DFT results

| Compound | Symmetry | System | Functional | Remark | Result | experiment |
|---|---|---|---|---|---|---|
| tetragonal ZnGa6SnN8 | P-42m | - | PET-OMat-S (machine-learned potential) | - | bulk modulus 154 GPa | - |
| orthorhombic FePd3Cu | Cmcm | - | PET-OMat-S (machine-learned potential) | without LO-TO splitting | top optical phonon 229 cm-1 | - |
| FeSi-type manganese monosilicide | - | double counting: fixed, bands: r2scan, kelvin: 600 | r2SCAN+DMFT at 600 K with a fixed double counting, paramagnetic | - | paramagnet's gap by DMFT 0.0 eV; paramagnet's largest lasting local moment along one axis by DMFT 0.64 μB; largest instantaneous local moment along one axis by DMFT 1.94 μB | MnSi (P213): band gap 0 eV (a metal, no gap) |
| orthorhombic MnCo3 | Pmmn | - | r2SCAN | - | density 8.27 g/cm³; cohesive energy 4.28 eV/atom; states at Fermi level 0.862 per eV per atom | - |